CaThN2 [I41/amd]
functional: r²SCAN
net magnetisation per formula unit: 0.00 μB

LaCo4Zn [P-6m2]
functional: SCAN
net magnetisation per formula unit: 5.23 μB

Mn4Fe2SiGe5 [Immm]
functional: PBEsol
remark: another spin order may be lower
net magnetisation per formula unit: 10.39 μB

SrNi2SiP3 [P42/mmc]
functional: r²SCAN
net magnetisation per formula unit: 0.00 μB

HgTe [Pm-3n]
functional: r²SCAN
net magnetisation per formula unit: 0.00 μB

CuCdZnO3 [P-3m1]
functional: LDA
remark: another spin order may be lower
net magnetisation per formula unit: 1.02 μB

MnFe3Ni2Ge2 [Fmmm]
functional: r²SCAN
remark: another spin order may be lower
net magnetisation per formula unit: 11.13 μB

NiCoS2 [P-4m2]
functional: r2SCAN+SOC
net magnetisation per formula unit: 0.08 μB